First-principles data

[PBEsol] tetragonal CuZrSc4 in P4/mmm, tetragonal, neutral Sc-on-Cu antisite defect (Sc_{Cu}), calculated in a cell of 24 atoms: average DOS within approximately ±0.4 eV of the Fermi level = 1.487 states/eV per atom
[v2-sregTM] Mn6BGe2 in P-62m: average DOS within approximately ±0.4 eV of the Fermi level = 0.678 states/eV per atom, spin polarization P close to the Fermi level = 6.14 %, highest spin magnetic moment among all atomic sites = 3.003 Bohr magnetons
[r2SCAN+D3(BJ)] orthorhombic V2WTaSe8 in Imm2, orthorhombic, spin polarization neglected: average DOS within approximately ±0.4 eV of the Fermi level = 0.611 states/eV per atom, energy relative to the ferromagnetically initialized configuration = 190.4 meV per V atom
[r2SCAN+D3(BJ)-ATM] monoclinic SnInSr2 in P21/m, monoclinic, substitutional Hf on the Sr site (Hf_{Sr}) (next to 4 In and 3 Sn), 1-in-16 replacement: average DOS within approximately ±0.4 eV of the Fermi level = 0.430 states/eV per atom
[HISS] hexagonal ditungsten nitride in P63/mmc, hexagonal, neutral W-site vacancy (V_{W}), calculated in a cell of 24 atoms: average DOS within approximately ±0.4 eV of the Fermi level = 0.372 states/eV per atom
[HSE06] cubic CuPt7 in Fm-3m, cubic, substitutional Sb on the Pt site (Sb_{Pt}) (next to 2 Cu and 10 Pt), 1-in-28 replacement: average DOS within approximately ±0.4 eV of the Fermi level = 0.746 states/eV per atom
[PBEsol] tetragonal Ga2Ni2ScLu3 in I4mm, tetragonal: average DOS within approximately ±0.4 eV of the Fermi level = 0.567 states/eV per atom, excess enthalpy over a mechanical mixture of P4/mmm Sc2NiGa and P4/mmm Lu2NiGa = 5.771 meV per atom
[r2SCAN] BaRh3B2 in P6/mmm, Fe substituting for Rh, 1 in 18: average DOS within approximately ±0.4 eV of the Fermi level = 0.282 states/eV per atom
[HSE06] tetragonal Al3RuFe2 in P4/mmm, tetragonal (remark: doubtful: it relaxed to a cell whose proportions differ from the given one's by over 8%): average DOS within approximately ±0.4 eV of the Fermi level = 0.323 states/eV per atom, spin polarization P close to the Fermi level = -23.24 %, highest spin magnetic moment among all atomic sites = 2.734 Bohr magnetons
[WC] trigonal Ga2ZnPt2 in P-3m1, trigonal, substitutional Cu on the Zn site (Cu_{Zn}), 1-in-6 replacement: average DOS within approximately ±0.4 eV of the Fermi level = 0.322 states/eV per atom
[rMS-RPBEl] orthorhombic Ru2WNbTa2 in Cmmm, orthorhombic: average DOS within approximately ±0.4 eV of the Fermi level = 0.733 states/eV per atom
[PBEsol] orthorhombic Ir2MnTa in Pmmm, orthorhombic (remark: not the ground state): average DOS within approximately ±0.4 eV of the Fermi level = 0.818 states/eV per atom, highest spin magnetic moment among all atomic sites = 2.041 Bohr magnetons
[HSE06] tetragonal AgNiCa2C in P4/mmm, tetragonal: average DOS within approximately ±0.4 eV of the Fermi level = 0.299 states/eV per atom
[revTPSS] orthorhombic molybdenum diphosphide in Cmc21, orthorhombic, substitutional As on the Mo site (As_{Mo}), with 25% arsenic: average DOS within approximately ±0.4 eV of the Fermi level = 0.276 states/eV per atom
[vdW-DF-cx] RuCuZn2 in P4/mmm, neutral Zn vacancy, 32-atom cell: average DOS within approximately ±0.4 eV of the Fermi level = 0.469 states/eV per atom
[PBEsol] Ca3IrIn3Ge2 in P31m, Si substituting for Ge, 1 in 6: average DOS within approximately ±0.4 eV of the Fermi level = 0.512 states/eV per atom